DFT (r2SCAN) gives the (01-12) surface of Hf2ZrC3 in P-3m1 a surface energy of 1.82 J/m².
r2SCAN0 predicts that Y$_8$Si$_6$BPO$_{28}$ in Cm, monoclinic (nonmagnetic calculation) has a density of 4.10 g/cm³.
DFT (r2SCAN) gives Ta$_7$Ir in Pm$\bar{3}$, cubic a field gradient Vzz (Ir) of 0.00 ×10²¹ V/m².
DFT (r2SCAN) predicts that GaTiV$_3$Se$_8$ in R3m, rhombohedral has a formation energy of -1.04 eV per atom.
DFT (r2SCAN) gives Ti$_6$Ru$_5$Rh in Immm, orthorhombic a bulk modulus of 227 GPa.
DFT (r2SCAN) gives Y$_2$MnRh$_3$ in R$\bar{3}$m, rhombohedral a field gradient Vzz (Rh) of -8.14 ×10²¹ V/m² and a field gradient's asymmetry (Rh) of 0.94.
DFT-PBEsol predicts that NbP4 in C2/c has a mean distance from the Nb site to its 6 nearest neighbours of 2.490 Å.
hybrid DFT (HSE06) predicts that KNaZn$_2$P$_2$ in P$\bar{3}$m1, trigonal has a theoretical band gap of 1.79 eV.
DFT (r2SCAN) gives Fe$_4$RhPd in F$\bar{4}$3m, cubic an electrons per atom (filled shells, Fe 3d) of 6.7, a band centre from the Fermi level (filled shells, Fe 3d) of -2.62 eV, an electrons per atom (filled shells, Rh 4d) of 8.4, a band centre from the Fermi level (filled shells, Rh 4d) of -2.26 eV, an electrons per atom (filled shells, Pd 4d) of 9.3 and a band centre from the Fermi level (filled shells, Pd 4d) of -3.12 eV.
r2SCAN+U gives Na2CuP2O7 in P21/c an energy above hull of 0.0 meV/atom and a density of 3.13 g/cm³.
hybrid DFT (HSE06) gives Ru$_4$NiAl$_3$Ge$_2$ in C2/m, monoclinic a volume of 12.9 Å³ per atom.
DFT (r2SCAN) predicts that Ta3InC in Cmcm has a volume of 16.0 Å³ per atom.
r2SCAN with HSE06 band edges gives the point defect Cl$_{O}$ in bismuth pyrotitanate in C2/m, monoclinic (8j, frac. coords. 0.23 0.33 0.74) (remark: further charges may be stable) a transition level above valence band (+1/0) of 3.00 eV and a transition level below conduction band (+1/0) of 0.86 eV.
r2SCAN+rVV10 predicts that non-crystalline Ta$_{0.56}$Hf$_{0.27}$La$_{0.12}$Ge$_{0.05}$O$_{2.22}$ (remark: a learned potential made the glass) has a density of 7.801 g/cm³, a Young's modulus of 99.0 GPa, a mean coordination of the cations of 6.03, a mean bond length of 2.078 Å and a formation energy of -3.24 eV/atom.
DFT (r2SCAN) predicts that Y2BiIrO8 in Cmmm (at 600 K) has a lattice thermal conductivity (a) of 6.2 W/(m K), a lattice thermal conductivity (b) of 4.4 W/(m K) and a lattice thermal conductivity (c) of 8.8 W/(m K).
DFT-PBEsol predicts that Pt$_8$In in I4/mmm, tetragonal has a bulk modulus of 260 GPa.
r2SCAN+rVV10 gives BaSr$_2$CaSb$_2$O in I4mm, tetragonal an electron effective mass of 0.26 electron masses.
SevenNet-l3i5 (machine-learned potential) predicts that Pb2Cd2Se3Te in Pm has a lowest optical phonon at the zone centre (negative if imaginary) of 17.57 cm⁻¹.
r2SCAN + SOC predicts that CaGe$_2$Br$_6$ in C2/m, monoclinic has a r2SCAN gap with the coupling of 2.77 eV.
r2SCAN+U+rVV10 and HSE06 gives C$_4$H$_6$NiO$_6$ in P2$_1$/c, monoclinic a strongest infrared line of 3114 cm-1, a strongest infrared line's intensity of 4751 km/mol, a total infrared intensity of 10783 km/mol and a highest polar longitudinal frequency of 3220 cm-1.
DFT-PBEsol gives Sr$_2$MgAsPO$_8$ in R3m, rhombohedral an onset of strong absorption (10 per μm) of 5.248 eV, a reflectance at 589 nm of 9.770 %, a refractive index at 589 nm of 1.909, an extinction coefficient at 589 nm of 0.000, a refractive index at 193 nm of 2.354 and an extinction coefficient at 193 nm of 0.494.
r2SCAN+rVV10 predicts that Ag$_4$SbSe$_4$ in C2/m, monoclinic has a colour CIELAB (L*) of 70, a colour CIELAB (a*) of -1, a colour CIELAB (b*) of -3 and a colour CIELAB (C*) of 3.
PBEsol + SOC gives Ir$_4$SiP in P4/mmm, tetragonal a superconducting gap of 0.049 meV, a London penetration depth of 31 nm, a coherence length of 2000 nm, a Sommerfeld coefficient with phonon enhancement of 13 mJ/(K² mol of formula units), a states of both spins at Fermi level of 0.68 per eV per atom and a plasma energy of 7.5 eV.
DFT (r2SCAN) predicts that Ca$_3$Ag$_3$Ga in C2/m, monoclinic has a mean Bader basin volume (Ca) of 16.0 Å³, a mean Bader basin volume (Ag) of 34.5 Å³ and a mean Bader basin volume (Ga) of 24.4 Å³.
DFT (r2SCAN) gives Pd$_8$AlP$_2$ in C2/m, monoclinic a width of hyperbolic range of 0.00 eV and a mean interband ε2 from 800 to 2500 nm of 40.
r2SCAN+rVV10 gives ZnSnGe$_4$As$_2$ in P$\bar{4}$m2, tetragonal a magnetic moment of 0.00 μB per atom.
r2SCAN+rVV10 predicts that Tl$_2$H$_2$Te in R$\bar{3}$m, rhombohedral has an electron mass (in the ab plane) of 0.23 m_e and an electron mass (along c) of 0.35 m_e.
r2SCAN+U gives FeTe$_6$O$_{13}$ in P$\bar{1}$, triclinic a bulk over shear modulus of 1.79, a longitudinal sound speed of 3.70 km/s, a transverse sound speed of 2.10 km/s, a mean sound speed of 2.33 km/s, a Debye temperature of 284 K and a minimum lattice thermal conductivity of 0.74 W/(m K).
DFT-PBEsol gives ZnGa2HfN4 in I-42m a theoretical band gap of 2.17 eV.
r2SCAN with HSE06 band edges gives the point defect Ti$_{i}$ in barium tetratitanate in Pmmn, orthorhombic (remark: further charges may be stable) a transition level above valence band (+4/+3) of 3.21 eV, a transition level below conduction band (+4/+3) of 1.22 eV, a transition level above valence band (+3/+2) of 3.47 eV, a transition level below conduction band (+3/+2) of 0.96 eV, a transition level above valence band (+2/+1) of 3.77 eV and a transition level below conduction band (+2/+1) of 0.67 eV.
r2SCAN+SOC gives lanthanum sesquiselenide in Pnma, orthorhombic a volume of 28.4 Å³ per atom.
DFT (r2SCAN) gives diffusion of interstitial Ta in corundum aluminum oxide (q=+2, unpaired electrons: 1) (remark: this method missed its lab check) a migration barrier (along [0 0 1]) of 2.78 eV.